Zr6Al2O (space group Fm-3m), (100) surface
functional: r²SCAN
surface energy σ: 1.69 J/m²